## C12H19NNiSi in P-1
r2SCAN+rVV10 results
formation energy: -0.1 eV per atom

## W2PdPt8 in C2/m
r2SCAN meta-GGA results
formation energy: -0.2 eV per atom